First-principles data

(1 0 0) Ga₂VZn surface (I-4m2, tetragonal), 3.6 Å thick by PBEsol+DMFT → long-time d-shell moment in the paramagnet (maximum over sites) 2.671 Bohr magnetons, largest instantaneous d-shell magnetic moment 3.103 Bohr magnetons
Cu₈Ru (C2/m, monoclinic) by PBEsol+DMFT → long-time d-shell moment in the paramagnet (maximum over sites) 0.410 Bohr magnetons, largest instantaneous d-shell magnetic moment 1.482 Bohr magnetons, quasiparticle mass renormalization 1.211
Fe6CoGe (P4/mmm) by PBEsol+DMFT → long-time d-shell moment in the paramagnet (maximum over sites) 2.225 Bohr magnetons, largest instantaneous d-shell magnetic moment 2.537 Bohr magnetons
shcherbinaite (O₅V₂) by PBEsol+DMFT → long-time d-shell moment in the paramagnet (maximum over sites) 0.012 Bohr magnetons, largest instantaneous d-shell magnetic moment 1.462 Bohr magnetons
Fe₃Pd₂Rh (Cmmm, orthorhombic) by PBEsol+DMFT → long-time d-shell moment in the paramagnet (maximum over sites) 2.620 Bohr magnetons, largest instantaneous d-shell magnetic moment 2.830 Bohr magnetons
O₂Ti-II (Pbcn, orthorhombic) by PBEsol+DMFT → long-time d-shell moment in the paramagnet (maximum over sites) 0.046 Bohr magnetons, largest instantaneous d-shell magnetic moment 1.155 Bohr magnetons
In₂Pd₆SbSn (P-6m2, hexagonal), in the Ni₆In₂SnSb lattice by PBEsol+DMFT → long-time d-shell moment in the paramagnet (maximum over sites) 0.022 Bohr magnetons, largest instantaneous d-shell magnetic moment 0.679 Bohr magnetons, quasiparticle mass renormalization 1.010
GeNbW (P4/nmm, tetragonal) by PBEsol+DMFT → long-time d-shell moment in the paramagnet (maximum over sites) 0.095 Bohr magnetons, largest instantaneous d-shell magnetic moment 1.734 Bohr magnetons, quasiparticle mass renormalization 1.063
CrFeMn₂Zr₂ (C2/m, monoclinic) by PBEsol+DMFT → long-time d-shell moment in the paramagnet (maximum over sites) 1.661 Bohr magnetons, largest instantaneous d-shell magnetic moment 2.621 Bohr magnetons, quasiparticle mass renormalization 2.629
Co₂YZn (R3m, rhombohedral), neutral Zn_Co (site 1 of 2), 32 atoms per supercell by PBEsol+DMFT → long-time d-shell moment in the paramagnet (maximum over sites) 0.617 Bohr magnetons, largest instantaneous d-shell magnetic moment 1.502 Bohr magnetons
inverse Heusler AlCoMn₂, Zr_Al, 1 of 8 replaced by PBEsol+DMFT → long-time d-shell moment in the paramagnet (maximum over sites) 2.570 Bohr magnetons, largest instantaneous d-shell magnetic moment 2.981 Bohr magnetons
Co₃FeGa₆Ru₂ (C2/m, monoclinic) by PBEsol+DMFT → long-time d-shell moment in the paramagnet (maximum over sites) 0.500 Bohr magnetons, largest instantaneous d-shell magnetic moment 1.765 Bohr magnetons, quasiparticle mass renormalization 1.473
(0 0 1) Ni₂PPd surface (Cmcm, orthorhombic), 6.5 Å thick by PBEsol+DMFT → long-time d-shell moment in the paramagnet (maximum over sites) 0.099 Bohr magnetons, largest instantaneous d-shell magnetic moment 0.998 Bohr magnetons, quasiparticle mass renormalization 1.405
(0 0 1) Mn₂S₄V surface (C2/m, monoclinic), 10.4 Å thick by PBEsol+DMFT → long-time d-shell moment in the paramagnet (maximum over sites) 4.228 Bohr magnetons, largest instantaneous d-shell magnetic moment 4.309 Bohr magnetons
FeNaO₂ (P2/c, monoclinic) by PBEsol+DMFT → long-time d-shell moment in the paramagnet (maximum over sites) 4.713 Bohr magnetons, largest instantaneous d-shell magnetic moment 4.739 Bohr magnetons
AuIn₂Ni (P-3m1, trigonal) by PBEsol+DMFT → long-time d-shell moment in the paramagnet (maximum over sites) 0.033 Bohr magnetons, largest instantaneous d-shell magnetic moment 0.947 Bohr magnetons, quasiparticle mass renormalization 1.112